Calculated properties

Crystal & Space group & Case & Method & Result \\
\hline
CaAu5Ga2 & Immm, No. 71 & on the lattice of CaAu5Si2 & OFR2 & density of states within about 0.2 eV of the Fermi level 0.423 states/eV per atom \\
La2Pd3PtAgGa3 & Cm, No. 8 & -1% biaxial strain in the (001) plane & DFT-HSE06 & density of states within about 0.4 eV of the Fermi level 0.402 states/eV per atom \\
ZnPb2I6 & C2/m & - & PBEsol+SOC & theoretical smallest direct gap 1.790 eV \\
RbCuO & I4/mmm, No. 139 & (001)-oriented surface, top layer RbCuO, then RbCuO, from the bulk band edges & DFT-HSE06 & surface ionization energy 4.15 eV \\
Ce4TiO4S4 & C2/m, No. 12 & - & DFT-r2SCAN & resistivity times mean free path along worst axis 582 ×10⁻¹⁶ Ω m² \\
Zr5CdPb3 & P63/mcm & (0001) surface & DFT-r2SCAN & work function 3.47 eV \\
Rh3Pd2Pt3 & C2/m, No. 12 & - & DFT-r2SCAN & theoretical band gap 0.00 eV \\
TaRuIrZn & F-43m, No. 216 & - & DFT-r2SCAN & interband ε2 (3 eV) 25; interband ε2 (5 eV) 12 \\